According to r2SCAN, the Ti-Pt-Zn compound Ti4Pt5Zn (space group P4/mmm) has a nearest neighbours (Pt–Zn) of 2.69 Å and a nearest neighbours (Ti–Pt) of 2.74 Å.
At the r²SCAN+rVV10 level, C10H24Ga2I6P2 (space group P-1) shows a nearest neighbours (C–H) of 1.09 Å, a nearest neighbours (C–P) of 1.81 Å, a nearest neighbours (Ga–P) of 2.36 Å and a nearest neighbours (Ga–I) of 2.53 Å.
At the r2SCAN level, the gold phosphide AuP (space group Imma) shows a nearest neighbours (P–P) of 2.20 Å and a nearest neighbours (Au–P) of 2.33 Å.
At the r²SCAN+U level, Cu2CoTeO6 (space group C2/c) shows a nearest neighbours (Te–O) of 1.90 Å, a nearest neighbours (Cu–O) of 1.91 Å and a nearest neighbours (Co–O) of 2.02 Å.
At the r2SCAN level, the U-Tc-Cu compound UTc2Cu (space group P4/mmm) shows a nearest neighbours (Tc–Cu) of 2.74 Å and a nearest neighbours (U–Tc) of 2.74 Å.
At the r2SCAN level, La2Ni7Al3 (space group P2/m) shows a nearest neighbours (Ni–Al) of 2.45 Å, a nearest neighbours (Ni–Ni) of 2.49 Å and a nearest neighbours (La–Ni) of 2.81 Å.
At the r2SCAN level, the Ti-Ni-Bi compound Ti6NiBi2 (space group P-62m) shows a nearest neighbours (Ti–Ni) of 2.45 Å and a nearest neighbours (Ti–Bi) of 2.91 Å.
At the r²SCAN+U+rVV10 level, the cesium tungsten chloride Cs3WCl7 (space group P4/mbm) shows a nearest neighbours (W–Cl) of 2.38 Å and a nearest neighbours (Cs–Cl) of 3.42 Å.
At the r²SCAN+rVV10 level, trigallium heptachloride (Ga3Cl7) (space group Pna2_1) shows a nearest neighbours (Ga–Cl) of 2.14 Å.
At the r2SCAN level, yttrium orthotantalate (YTaO4) (space group P2_1/c) shows a nearest neighbours (Ta–O) of 1.91 Å and a nearest neighbours (Y–O) of 2.22 Å.
At the r2SCAN level, the La-Sc-Zn-Al compound LaScZn2Al2 (space group P-3m1) shows a nearest neighbours (Zn–Al) of 2.55 Å, a nearest neighbours (Sc–Zn) of 2.93 Å and a nearest neighbours (La–Al) of 3.35 Å.
According to r2SCAN, Ca2Pd6BiSb (space group C2/m) has a nearest neighbours (Pd–Sb) of 2.61 Å, a nearest neighbours (Pd–Bi) of 2.69 Å and a nearest neighbours (Ca–Pd) of 2.87 Å.